Simulation summary

| formula | symmetry | method | result |
|---|---|---|---|
| antimony trisulfide | Fdd2 | TPSS | unit cell volume (Z = 8) 1212 Å³; volume per atom 30.30 Å³ |
| Si₂H₃ClF₄ | R3m | r²SCAN+D4 | unit-cell volume (hexagonal axes) 560.4 Å³; number of atoms in the cell 30 |
| Al₆P₃Sb₂As | Pm | PET-MAD-S 1.6 (machine-learned potential) | unit-cell volume 284.0 Å³; number of atoms in the cell 12; volume per atom 23.67 Å³ |
| VSrBaO₄ | Pna2₁ | PBE+U | cell volume 457.0 Å³; number of formula units Z 4 |